Calculated properties

MoFeP2 (space group P63/mmc) by r²SCAN -> average Bader charge of Mo 0.85 e, average Bader charge of Fe 0.57 e, average Bader charge of P -0.71 e
Mg5Pd4Al4 (space group I4/m) by r²SCAN -> average Bader charge of Mg 1.53 e, average Bader charge of Pd -3.09 e, average Bader charge of Al 1.17 e
mullite-type Bi2Al4O9 by r²SCAN -> average Bader charge of Bi 1.94 e, average Bader charge of Al 2.58 e, average Bader charge of O -1.58 e
Fe2CoPt9 (space group P4/mmm) by r²SCAN -> average Bader charge of Fe 1.05 e, average Bader charge of Co 0.78 e, average Bader charge of Pt -0.32 e
CaSc2Co9 (space group R-3m) by r²SCAN -> average Bader charge of Ca 1.31 e, average Bader charge of Sc 1.50 e, average Bader charge of Co -0.48 e
ScFeRhIr (space group F-43m) by r²SCAN -> average Bader charge of Sc 1.60 e, average Bader charge of Fe 0.66 e, average Bader charge of Rh -0.84 e, average Bader charge of Ir -1.43 e
Y4ZrSb5 (space group I4/mmm) by r2SCAN+rVV10 -> average Bader charge of Y 1.71 e, average Bader charge of Zr 1.58 e, average Bader charge of Sb -1.69 e
SrAgRu2O8 (space group C2/m) by r²SCAN -> average Bader charge of Ag 0.95 e, average Bader charge of Sr 1.71 e, average Bader charge of Ru 2.16 e, average Bader charge of O -0.87 e
RhSCl (space group P3m1) by r2SCAN+rVV10 -> average Bader charge of Rh 0.68 e, average Bader charge of S -0.22 e, average Bader charge of Cl -0.47 e
HfFe2Al10 (space group Cmcm) by r²SCAN -> average Bader charge of Hf 1.33 e, average Bader charge of Fe -4.81 e, average Bader charge of Al 0.83 e
Ba3Ga2Se6 (space group C2/c) by r2SCAN+rVV10 -> average Bader charge of Ba 1.48 e, average Bader charge of Ga 1.06 e, average Bader charge of Se -1.09 e
ScZn2Ga (space group Cmcm) by r²SCAN -> average Bader charge of Sc 1.53 e, average Bader charge of Zn -0.38 e, average Bader charge of Ga -0.76 e